According to r²SCAN+rVV10, RbCoF3 [Pm-3m] (remark: in its own antiferromagnetic order) has a magnetic moment of 0.00 μB per formula unit.